Calculated properties

Sc3InB2N6 in Amm2 was studied in GGA-PBEsol, where its formation energy per atom equals -0.7 eV per atom.

Within HSE06, tetragonal BaAgTeF in P4/nmm is found to have a computed energy band gap of 2.4 eV.

tetragonal RhPdAl in I4mm was studied in r²SCAN, where its resistivity–mean free path product along the worst axis equals 10.1 ×10⁻¹⁶ Ω m².

monoclinic C$_{4}$H$_{4}$O$_{4}$Pb in P2$_{1}$/c was studied in r²SCAN+rVV10, where its exfoliation energy per unit area equals 15.2 meV/Å², its E$_{exf}$ per atom equals 17 meV atom⁻¹, its monolayer ionization energy equals 5.99 eV and its electron affinity E$_{EA}$ of the free-standing monolayer equals 2.16 eV.

Within r²SCAN+U, a random alloy of ZnV0.5Cr1.5O4 in Fd-3m is found to have an atomic volume of 10 Å³ per atom.

Within HSE06, cerium substituting for aluminum (Ce$_\text{Al}$) in a-Al–O (40 at.% Al and 60 at.% O) (site-to-site average) (remark: this method failed its lab check; a learned potential made the glass; the carrier often lies away from the defect; often metastable) is found to have an E(0/1−) - E$_{VBM}$ of 5.57 eV and an E$_{CBM}$ - E(0/1−) of -0.11 eV.

FeCo2Rh in I4/mmm was studied in PET-OMat-S (machine-learned potential), where its formation energy per atom equals 0.0 eV per atom.

CaGa2MoO6 in C2/c was studied in r²SCAN+U, where its Néel transition temperature equals 10 K, its mean-field estimate of the ordering temperature equals 15 K, its Weiss temperature equals -20 K, its width of the magnon spectrum equals 4.8 meV, its maximum spin-wave velocity equals 3.0 km s⁻¹ and its lowest magnon propagation speed equals 1.1 km s⁻¹.

Within r²SCAN, triclinic CaCoCrWSe$_{6}$ in P1 is found to have a formation energy per atom of -0.8 eV per atom.

cubic gallium phosphide (110) on cubic barium fluoride (110), lattice match 3 was studied in r²SCAN+rVV10 with HSE06 band edges, where its valence band offset ΔE$_{v}$ (positive if lower in the substrate) equals 4.80 eV and its conduction band offset ΔE$_{c}$ (positive if lower in the substrate) equals -1.82 eV.

Within r²SCAN, monoclinic Ca$_{5}$Ga$_{4}$ in C2/m is found to have a stiffness matrix element C$_{44}$ of 31.0 GPa, a stiffness matrix element C$_{55}$ of 22.7 GPa, a stiffness matrix element C$_{66}$ of 31.2 GPa, a stiffness matrix element C$_{15}$ of -8.0 GPa, a stiffness matrix element C$_{25}$ of 5.4 GPa and a stiffness matrix element C$_{35}$ of -13.9 GPa.

Within r²SCAN, rhombohedral K$_{2}$LiAlH$_{6}$ in R$\bar{3}$m (temp. 300 K) is found to have a wavenumber below which modes carry 50% of the heat in a polycrystal with 100 nm grains of 71 cm⁻¹ and a wavenumber below which modes carry 90% of the heat in a polycrystal with 100 nm grains of 136 cm⁻¹.